Computed values

compound	symmetry	functional	remark	net magnetic moment per formula unit [μB]
La$_{2}$CoNi$_{5}$Cu$_{4}$	Cmmm	HSE	another spin order may be lower	3.27
As$_{2}$FeAlO$_{6}$	R3m	GGA-PBE	another spin order may be lower	5.00
CsSiAsTe	P$\bar{4}$3m	r²SCAN	-	0.00
PtNi	R$\bar{3}$m	GGA-PBEsol	-	1.02
Zr$_{3}$Fe$_{4}$Si$_{4}$	Immm	r²SCAN	-	0.00
LaYCoAlO$_{6}$	P2$_{1}$	r²SCAN	-	0.00
Tl$_{2}$SiSe$_{3}$	P$\bar{1}$	HSEsol	-	0.00
CaMnO2Cl	C2/m	r2SCAN+U	-	0.00
BaEuTi$_{2}$O$_{6}$	I$\bar{4}$2m	HSE	another spin order may be lower	7.0
K2AuI	I41/amd	r2SCAN+rVV10	-	0.00
InAlSe$_{2}$S	C2/m	r2SCAN+rVV10	-	0.00
ScO(OH)	Cmc2$_{1}$	r2SCAN+rVV10	-	0.00